Co2Pd6Cu (P-6m2) by DFT-r2SCAN -> per-atom electron population of the occupied Co(3d) states 7.6, mean energy of the filled cobalt 3d states measured from the Fermi level -2.92 eV, per-atom electron population of the occupied Pd(4d) states 9.3, mean energy of the filled palladium 4d states measured from the Fermi level -2.87 eV, per-atom electron population of the occupied Cu(3d) states 9.8, mean energy of the filled copper 3d states measured from the Fermi level -2.07 eV
Ca4InSn3 (Pmm2, no. 25) by DFT-r2SCAN -> per-atom electron population of the occupied Sn(5p) states 3.6, mean energy of the filled tin 5p states measured from the Fermi level -2.16 eV
LaNi2Ge3 (I4/mmm, no. 139) by DFT-r2SCAN -> per-atom electron population of the occupied La(5d) states 2.3, mean energy of the filled lanthanum 5d states measured from the Fermi level -2.84 eV, per-atom electron population of the occupied La(4f) states 0.2, mean energy of the filled lanthanum 4f states measured from the Fermi level -1.92 eV, per-atom electron population of the occupied Ni(3d) states 8.9, mean energy of the filled nickel 3d states measured from the Fermi level -2.02 eV
Sc4Ru2PtIn (R-3m) by DFT-r2SCAN -> per-atom electron population of the occupied Sc(3d) states 1.8, mean energy of the filled scandium 3d states measured from the Fermi level -2.22 eV, per-atom electron population of the occupied Ru(4d) states 7.5, mean energy of the filled ruthenium 4d states measured from the Fermi level -2.00 eV, per-atom electron population of the occupied Pt(5d) states 8.9, mean energy of the filled platinum 5d states measured from the Fermi level -4.08 eV
MnAg3Au12 (P4/mmm, no. 123) by DFT-r2SCAN -> per-atom electron population of the occupied Mn(3d) states 5.4, mean energy of the filled manganese 3d states measured from the Fermi level -3.73 eV, per-atom electron population of the occupied Ag(4d) states 9.9, mean energy of the filled silver 4d states measured from the Fermi level -4.57 eV, per-atom electron population of the occupied Au(5d) states 9.8, mean energy of the filled gold 5d states measured from the Fermi level -4.44 eV
C10H16BrN2O2S4Sb (P-1, no. 2) by r2SCAN+rVV10 -> per-atom electron population of the occupied N(2p) states 3.2, centroid of the occupied N 2p PDOS (E_VBM = 0) -5.66 eV, per-atom electron population of the occupied H(1s) states 0.7, centroid of the occupied H 1s PDOS (E_VBM = 0) -5.54 eV, per-atom electron population of the occupied Sb(5s) states 1.9, centroid of the occupied Sb 5s PDOS (E_VBM = 0) -7.45 eV
CuFe(PO4)2 (P1) by r2SCAN+U -> per-atom electron population of the occupied O(2p) states 5.0, mean energy of the filled oxygen 2p states measured from the Fermi level -3.04 eV
Ba6Sb2AsI3 (C2/m) by r2SCAN+rVV10 -> per-atom electron population of the occupied Ba(5p) states 6.0, centroid of the occupied Ba 5p PDOS (E_VBM = 0) -13.17 eV, per-atom electron population of the occupied Sb(5s) states 1.8, centroid of the occupied Sb 5s PDOS (E_VBM = 0) -7.22 eV, per-atom electron population of the occupied Sb(5p) states 5.0, centroid of the occupied Sb 5p PDOS (E_VBM = 0) -0.38 eV
La3Pd9PtB2 (P-3m1) by DFT-r2SCAN -> per-atom electron population of the occupied La(5d) states 1.9, mean energy of the filled lanthanum 5d states measured from the Fermi level -3.12 eV, per-atom electron population of the occupied La(4f) states 0.2, mean energy of the filled lanthanum 4f states measured from the Fermi level -2.77 eV, per-atom electron population of the occupied Pd(4d) states 9.2, mean energy of the filled palladium 4d states measured from the Fermi level -3.49 eV
Ca5Mg4Ag (P4/mmm, no. 123) by DFT-r2SCAN -> per-atom electron population of the occupied Ag(4d) states 9.9, mean energy of the filled silver 4d states measured from the Fermi level -4.83 eV
LiPbCeBr6 (P-31c, no. 163) by r2SCAN+U -> per-atom electron population of the occupied Br(4p) states 5.4, centroid of the occupied Br 4p PDOS (E_VBM = 0) -2.28 eV
LaPtIn2 (Cmcm, no. 63) by DFT-r2SCAN -> per-atom electron population of the occupied In(5s) states 1.1, mean energy of the filled indium 5s states measured from the Fermi level -5.92 eV, per-atom electron population of the occupied In(5p) states 2.1, mean energy of the filled indium 5p states measured from the Fermi level -2.73 eV
La2Pt4Al3Sn (P-4m2, no. 115) by DFT-r2SCAN -> per-atom electron population of the occupied Al(3p) states 2.1, mean energy of the filled aluminum 3p states measured from the Fermi level -3.25 eV, per-atom electron population of the occupied Sn(5s) states 1.3, mean energy of the filled tin 5s states measured from the Fermi level -8.02 eV, per-atom electron population of the occupied Sn(5p) states 2.7, mean energy of the filled tin 5p states measured from the Fermi level -3.49 eV
La2C2O (C2/c) by DFT-r2SCAN -> per-atom electron population of the occupied La(5d) states 1.6, mean energy of the filled lanthanum 5d states measured from the Fermi level -3.11 eV, per-atom electron population of the occupied La(4f) states 0.2, mean energy of the filled lanthanum 4f states measured from the Fermi level -2.81 eV, per-atom electron population of the occupied C(2p) states 2.8, mean energy of the filled carbon 2p states measured from the Fermi level -3.90 eV
Ag2Au7Al2 (Imm2, no. 44) by DFT-r2SCAN -> per-atom electron population of the occupied Ag(4d) states 9.9, mean energy of the filled silver 4d states measured from the Fermi level -4.65 eV, per-atom electron population of the occupied Au(5d) states 9.7, mean energy of the filled gold 5d states measured from the Fermi level -4.89 eV, per-atom electron population of the occupied Al(3p) states 2.5, mean energy of the filled aluminum 3p states measured from the Fermi level -4.44 eV
Sr3Mg7Pt4 (C2/m, no. 12) by DFT-r2SCAN -> per-atom electron population of the occupied Pt(5d) states 9.5, mean energy of the filled platinum 5d states measured from the Fermi level -3.13 eV
CuAuSe4 (P21/m, no. 11) by DFT-r2SCAN -> per-atom electron population of the occupied Cu(3d) states 9.7, centroid of the occupied Cu 3d PDOS (E_VBM = 0) -2.26 eV, per-atom electron population of the occupied Au(5d) states 9.3, centroid of the occupied Au 5d PDOS (E_VBM = 0) -4.85 eV, per-atom electron population of the occupied Se(4p) states 4.3, centroid of the occupied Se 4p PDOS (E_VBM = 0) -3.68 eV
Mg2NiIn8 (P4/mmm) by DFT-r2SCAN -> per-atom electron population of the occupied Ni(3d) states 8.9, mean energy of the filled nickel 3d states measured from the Fermi level -1.87 eV, per-atom electron population of the occupied In(5s) states 1.2, mean energy of the filled indium 5s states measured from the Fermi level -5.31 eV, per-atom electron population of the occupied In(5p) states 2.1, mean energy of the filled indium 5p states measured from the Fermi level -3.55 eV
LaMg2SnN (P4/mmm, no. 123) by DFT-r2SCAN -> per-atom electron population of the occupied Sn(5p) states 3.5, mean energy of the filled tin 5p states measured from the Fermi level -2.04 eV, per-atom electron population of the occupied N(2p) states 4.5, mean energy of the filled nitrogen 2p states measured from the Fermi level -3.51 eV
CsCaVO4 (P21/m, no. 11) by DFT-r2SCAN -> per-atom electron population of the occupied Cs(5p) states 5.9, centroid of the occupied Cs 5p PDOS (E_VBM = 0) -6.16 eV, per-atom electron population of the occupied V(3d) states 3.0, centroid of the occupied V 3d PDOS (E_VBM = 0) -2.46 eV, per-atom electron population of the occupied O(2p) states 5.0, centroid of the occupied O 2p PDOS (E_VBM = 0) -1.39 eV
ZrNb2W (P4/mmm, no. 123) by DFT-r2SCAN -> per-atom electron population of the occupied Zr(4d) states 3.1, mean energy of the filled zirconium 4d states measured from the Fermi level -1.44 eV, per-atom electron population of the occupied Nb(4d) states 4.3, mean energy of the filled niobium 4d states measured from the Fermi level -1.86 eV, per-atom electron population of the occupied W(5d) states 5.0, mean energy of the filled tungsten 5d states measured from the Fermi level -2.07 eV
LaCm3O4Cl4 (Amm2, no. 38) by DFT-r2SCAN -> per-atom electron population of the occupied La(5d) states 1.2, centroid of the occupied La 5d PDOS (E_VBM = 0) -2.89 eV, per-atom electron population of the occupied La(4f) states 0.2, centroid of the occupied La 4f PDOS (E_VBM = 0) -1.90 eV, occupation number n_6d per Cm atom 1.2, mean energy of filled Cm 6d states referenced to the top of the valence band -2.89 eV
Y2Ni3PtGe4 (P-4m2, no. 115) by DFT-r2SCAN -> per-atom electron population of the occupied Y(4d) states 2.2, mean energy of the filled yttrium 4d states measured from the Fermi level -2.88 eV, per-atom electron population of the occupied Ni(3d) states 8.9, mean energy of the filled nickel 3d states measured from the Fermi level -2.37 eV, per-atom electron population of the occupied Pt(5d) states 9.0, mean energy of the filled platinum 5d states measured from the Fermi level -4.16 eV
KCuZrTeS2 (Cmcm, no. 63) by r2SCAN+rVV10 -> per-atom electron population of the occupied K(3p) states 6.0, mean energy of the filled potassium 3p states measured from the Fermi level -15.03 eV, per-atom electron population of the occupied Cu(3d) states 9.7, mean energy of the filled copper 3d states measured from the Fermi level -3.35 eV, per-atom electron population of the occupied Zr(4d) states 2.7, per-atom electron population of the occupied Te(5s) states 1.8
LaMgPd4Al2 (R-3m, no. 166) by DFT-r2SCAN -> per-atom electron population of the occupied La(5d) states 2.0, mean energy of the filled lanthanum 5d states measured from the Fermi level -2.07 eV, per-atom electron population of the occupied La(4f) states 0.2, mean energy of the filled lanthanum 4f states measured from the Fermi level -1.97 eV, per-atom electron population of the occupied Pd(4d) states 9.4, mean energy of the filled palladium 4d states measured from the Fermi level -3.59 eV
Pt9Sn2Sb (P4/mmm, no. 123) by DFT-r2SCAN -> per-atom electron population of the occupied Pt(5d) states 9.1, mean energy of the filled platinum 5d states measured from the Fermi level -3.74 eV, per-atom electron population of the occupied Sn(5s) states 1.4, mean energy of the filled tin 5s states measured from the Fermi level -8.70 eV, per-atom electron population of the occupied Sn(5p) states 2.5, mean energy of the filled tin 5p states measured from the Fermi level -5.73 eV
Sr2La3Sn4 (P21/c, no. 14) by DFT-r2SCAN -> per-atom electron population of the occupied La(5d) states 2.1, mean energy of the filled lanthanum 5d states measured from the Fermi level -1.92 eV, per-atom electron population of the occupied La(4f) states 0.1, mean energy of the filled lanthanum 4f states measured from the Fermi level -1.28 eV, per-atom electron population of the occupied Sn(5s) states 1.5, mean energy of the filled tin 5s states measured from the Fermi level -7.11 eV
FeB-type hafnium monosilicide (Pnma, no. 62) by DFT-r2SCAN -> per-atom electron population of the occupied Hf(5d) states 3.3, mean energy of the filled hafnium 5d states measured from the Fermi level -2.77 eV, per-atom electron population of the occupied Si(3p) states 2.9, mean energy of the filled silicon 3p states measured from the Fermi level -4.17 eV
CeEuP2 (R-3m, no. 166) by r2SCAN+rVV10 -> per-atom electron population of the occupied P(3p) states 3.7, mean energy of the filled phosphorus 3p states measured from the Fermi level -1.91 eV
TiMn2Ga4 (I4/mmm) by DFT-r2SCAN -> per-atom electron population of the occupied Ti(3d) states 3.0, mean energy of the filled titanium 3d states measured from the Fermi level -1.43 eV, per-atom electron population of the occupied Mn(3d) states 5.8, mean energy of the filled manganese 3d states measured from the Fermi level -2.50 eV, per-atom electron population of the occupied Ga(4s) states 1.1, mean energy of the filled gallium 4s states measured from the Fermi level -7.41 eV
ZnCrO(AsO4) (Pnma, no. 62) by r2SCAN+U -> per-atom electron population of the occupied Zn(3d) states 9.9, centroid of the occupied Zn 3d PDOS (E_VBM = 0) -5.45 eV, per-atom electron population of the occupied Cr(3d) states 4.0, centroid of the occupied Cr 3d PDOS (E_VBM = 0) -2.59 eV, per-atom electron population of the occupied As(4s) states 0.5, centroid of the occupied As 4s PDOS (E_VBM = 0) -10.57 eV
CaRu2Ga3 (P6/mmm, no. 191) by DFT-r2SCAN -> per-atom electron population of the occupied Ru(4d) states 7.5, mean energy of the filled ruthenium 4d states measured from the Fermi level -2.37 eV, per-atom electron population of the occupied Ga(4s) states 1.1, mean energy of the filled gallium 4s states measured from the Fermi level -7.15 eV, per-atom electron population of the occupied Ga(4p) states 2.2, mean energy of the filled gallium 4p states measured from the Fermi level -3.82 eV